Calculated properties

In5As2Sb3 (R3m), +1.5% biaxial strain in the (11-20) plane, other dimensions held by PBEsol -> lowest optical-branch frequency at the BZ center (negative for an imaginary mode) 25.96 cm-1
TaAsO5 (P4/nmm), -1.2% uniaxial strain along [110] by r2SCAN -> lowest optical-branch frequency at the BZ center (negative for an imaginary mode) -85.05 cm-1, ε<sub>∞</sub> (isotropic average) 3.946, static refractive index n(0) averaged over directions 1.986
tetragonal Sc<sub>3</sub>Ru<sub>2</sub>Si (P4/mmm, no. 123) by HSE06 -> lowest optical-branch frequency at the BZ center (negative for an imaginary mode) 127.7 cm-1
monoclinic LaY<sub>3</sub>Pd<sub>4</sub>O<sub>10</sub> (Pm, no. 6), +2.4% biaxial strain in the (001) plane by r2SCAN -> lowest optical-branch frequency at the BZ center (negative for an imaginary mode) 81.03 cm-1, ε<sub>∞</sub> (isotropic average) 6.637, static refractive index n(0) averaged over directions 2.576